{"formula": "beta-zirconium diiodide", "xc": "r²SCAN+rVV10", "elastic constant (C44) [GPa]": 3.8, "elastic constant (C55) [GPa]": 8.6, "elastic constant (C66) [GPa]": 33.2}
{"formula": "Tl2UO6", "sg": "P321, No. 150", "xc": "HSE06 hybrid DFT", "theoretical band gap [eV]": 2.5}
{"formula": "RbSm2CuS4", "sg": "Cmcm, No. 63", "xc": "r2SCAN meta-GGA", "mean Bader charge (Rb) [e]": 0.82, "mean Bader charge (Sm) [e]": 1.94, "mean Bader charge (Cu) [e]": 0.45, "mean Bader charge (S) [e]": -1.29}
{"formula": "Ce2Pd2In", "sg": "P4/mbm", "xc": "r2SCAN meta-GGA", "density [g/cm³]": 8.57}